Simulation summary

Task: estimate the r²SCAN result for tetragonal Ca3CePt4 (I4/mmm) (remark: the magnetic order is undecided).
Answer: total magnetic moment per formula unit 0.85 μB

Q: What does r2SCAN+rVV10 give for hexagonal BaCuSb (P63/mmc)?
A: The total magnetic moment per formula unit is 0.00 μB.

Q: What does GGA-PBEsol give for rhombohedral cadmium cyanamide (R-3m)?
A: The total magnetic moment per formula unit is 0.00 μB.

Task: estimate the r²SCAN result for cubic Pa2Rh6B (Fm-3m).
Answer: total magnetic moment per formula unit 0.00 μB

Task: estimate the r2SCAN+rVV10 result for orthorhombic Ba2CuAgAs2 (Pmma).
Answer: total magnetic moment per formula unit 0.00 μB

Task: estimate the r²SCAN result for orthorhombic NdRe4Si2 (Cmmm) (remark: 4f moments left out).
Answer: total magnetic moment per formula unit 0.00 μB

Task: estimate the r2SCAN+rVV10 result for trigonal Sc9Al3O2 (P-3m1).
Answer: total magnetic moment per formula unit 3.60 μB

Task: estimate the GGA-PBE result for Ba2FeSnO6 (Fm-3m).
Answer: total magnetic moment per formula unit 4.0 μB

Task: estimate the DFT-LDA result for monoclinic VSn2NbTe8 (P2/m) (remark: another spin order may be lower).
Answer: total magnetic moment per formula unit 1.50 μB

Task: estimate the PBEsol+SOC result for trigonal BaGd2Se3 (P-3m1) (remark: not the ground state).
Answer: total magnetic moment per formula unit 13.53 μB

Task: estimate the GGA-PBEsol result for CaHf2S4 (P2/m).
Answer: total magnetic moment per formula unit 0.00 μB

Q: What does r²SCAN give for tetragonal Sc2MnCo4Al (P4/mmm)?
A: The total magnetic moment per formula unit is 0.00 μB.

Task: estimate the r²SCAN result for orthorhombic Al5Si (Cmmm).
Answer: total magnetic moment per formula unit 0.00 μB

Q: What does r2SCAN+rVV10 give for tetragonal NaInSe2 (I-42d)?
A: The total magnetic moment per formula unit is 0.00 μB.

Q: What does r²SCAN give for tetragonal MnCoAl2 (P4/mmm)?
A: The total magnetic moment per formula unit is 2.54 μB.

Q: What does DFT-LDA give for trigonal FeCoMn (P3m1)?
A: The total magnetic moment per formula unit is 0.00 μB.